Calculated properties

crystal	case	method	result
X2 phase yttrium oxyorthosilicate	(110) slab, SiO₂-terminated, with O beneath	r2SCAN	E − E_VBM of occupied surface states 0.46 eV; empty surface state depth below E_C 0.53 eV; mean in-plane tensile surface stress 0.9 N/m
hexagonal perovskite Ba₅Ta₄O₁₅	(0001) slab, Ba-terminated, with 3 O beneath	r2SCAN	E − E_VBM of occupied surface states 0.14 eV; mean in-plane tensile surface stress 0.1 N/m